DFT results

formula; space group; method; unit cell volume (Z = 2) [Å³]
PbSi5Ge6; No. 5; r2SCAN; 544.4